DFT results

Formula  Space group  Theory  Mass that it can give off as H2 [%]
KNaGa2H6  P-31c  r2SCAN meta-GGA  2.91